{"formula": "CoSiF6·6H2O", "sg": "P-1", "xc": "r²SCAN+U+rVV10", "C45 [GPa]": 2.1, "C46 [GPa]": 2.3, "C56 [GPa]": 1.2}
{"formula": "monoclinic AuRhTe4", "sg": "P2/m", "xc": "r²SCAN+rVV10", "C46 [GPa]": 12.0}
{"formula": "monoclinic La2NiPdO6", "sg": "C2/m", "xc": "r²SCAN+U", "remark": "elastically unstable", "C11 [GPa]": 245, "C12 [GPa]": 114, "C13 [GPa]": 143, "C22 [GPa]": 270, "C23 [GPa]": 118, "C33 [GPa]": 261}
{"formula": "cubic Pt2Sc2O7", "sg": "Fd-3m", "xc": "r2SCAN", "C11 [GPa]": 394, "C12 [GPa]": 142, "C44 [GPa]": 110}
{"formula": "orthorhombic Y5Pd4Si6", "sg": "Immm", "xc": "r2SCAN", "C11 [GPa]": 200, "C12 [GPa]": 90.1, "C13 [GPa]": 63.7, "C22 [GPa]": 212, "C23 [GPa]": 77.2, "C33 [GPa]": 187}
{"formula": "orthorhombic Sm2Te3", "sg": "Pnma", "xc": "r²SCAN+rVV10", "C44 [GPa]": 35.9, "C55 [GPa]": 28.3, "C66 [GPa]": 33.0}
{"formula": "cubic ZnRh2O4", "sg": "Fd-3m", "xc": "r2SCAN", "C11 [GPa]": 275, "C12 [GPa]": 164, "C44 [GPa]": 68.3}
{"formula": "Mg3Ni4Ga2", "sg": "C2/m", "xc": "r2SCAN", "C46 [GPa]": 13.4}
{"formula": "monoclinic NaNi(SO4)F·2H2O", "sg": "P2_1/m", "xc": "r²SCAN+U", "C11 [GPa]": 83.6, "C12 [GPa]": 36.4, "C13 [GPa]": 31.3, "C22 [GPa]": 106, "C23 [GPa]": 33.5, "C33 [GPa]": 84.7}
{"formula": "orthorhombic Ba3Pb2(BO3)3Cl", "sg": "C222_1", "xc": "r2SCAN", "C11 [GPa]": 90.5, "C12 [GPa]": 33.0, "C13 [GPa]": 46.0, "C22 [GPa]": 72.3, "C23 [GPa]": 45.4, "C33 [GPa]": 85.8}
{"formula": "V4Rh5Pt4", "sg": "I4/m", "xc": "r2SCAN", "C11 [GPa]": 357, "C12 [GPa]": 190, "C13 [GPa]": 205, "C33 [GPa]": 360, "C44 [GPa]": 157, "C66 [GPa]": 137}
{"formula": "orthorhombic K2TiO3", "sg": "Cmcm", "xc": "r2SCAN", "C44 [GPa]": 37.3, "C55 [GPa]": 10.6, "C66 [GPa]": 24.7}
{"formula": "monoclinic V7P4", "sg": "C2/m", "xc": "r2SCAN", "C11 [GPa]": 385, "C12 [GPa]": 145, "C13 [GPa]": 140, "C22 [GPa]": 323, "C23 [GPa]": 131, "C33 [GPa]": 371}
{"formula": "orthorhombic BaRhPdAl5", "sg": "Imm2", "xc": "r2SCAN", "C44 [GPa]": 36.3, "C55 [GPa]": 40.0, "C66 [GPa]": 63.4}
{"formula": "K2ScP2S7", "sg": "P-1", "xc": "r²SCAN+rVV10", "C44 [GPa]": 4.7, "C55 [GPa]": 13.4, "C66 [GPa]": 11.1, "C14 [GPa]": 1.7, "C15 [GPa]": 4.9, "C16 [GPa]": 3.6}
{"formula": "orthorhombic Sr2Pt2Cu", "sg": "Immm", "xc": "r2SCAN", "C11 [GPa]": 133, "C12 [GPa]": 70.1, "C13 [GPa]": 40.9, "C22 [GPa]": 143, "C23 [GPa]": 44.3, "C33 [GPa]": 118}
{"formula": "monoclinic PrNb3O9", "sg": "P2_1/c", "xc": "r2SCAN", "C11 [GPa]": 237, "C12 [GPa]": 77.8, "C13 [GPa]": 111, "C22 [GPa]": 229, "C23 [GPa]": 61.5, "C33 [GPa]": 218}
{"formula": "monoclinic CaZnP", "sg": "C2/m", "xc": "r2SCAN", "C46 [GPa]": -5.5}
{"formula": "monoclinic InTi5Se2S6", "sg": "C2/m", "xc": "r2SCAN", "C44 [GPa]": 40.2, "C55 [GPa]": 35.3, "C66 [GPa]": 43.6, "C15 [GPa]": 1.2, "C25 [GPa]": 3.9, "C35 [GPa]": 13.2}
{"formula": "monoclinic Sr2CeThP4", "sg": "P2/m", "xc": "r²SCAN+rVV10", "C11 [GPa]": 131, "C12 [GPa]": 37.8, "C13 [GPa]": 46.0, "C22 [GPa]": 132, "C23 [GPa]": 46.0, "C33 [GPa]": 109}
{"formula": "monoclinic Ag3SnF7", "sg": "Cm", "xc": "r2SCAN", "C44 [GPa]": 15.0, "C55 [GPa]": 11.1, "C66 [GPa]": 12.4, "C15 [GPa]": 13.7, "C25 [GPa]": 5.1, "C35 [GPa]": 8.8}
{"formula": "monoclinic Sr8NiAu2", "sg": "C2/m", "xc": "r2SCAN", "C44 [GPa]": 5.9, "C55 [GPa]": 12.4, "C66 [GPa]": 11.1, "C15 [GPa]": -2.7, "C25 [GPa]": 0.2, "C35 [GPa]": 1.2}
{"formula": "triclinic Y4CoCr3O12", "sg": "P-1", "xc": "r²SCAN+U", "C44 [GPa]": 124, "C55 [GPa]": 94.4, "C66 [GPa]": 119, "C14 [GPa]": 2.3, "C15 [GPa]": -1.6, "C16 [GPa]": -1.3}
{"formula": "triclinic C2H13NO12Se2U", "sg": "P-1", "xc": "r²SCAN+rVV10", "C11 [GPa]": 49.1, "C12 [GPa]": 15.2, "C13 [GPa]": 18.9, "C22 [GPa]": 36.1, "C23 [GPa]": 10.9, "C33 [GPa]": 78.1}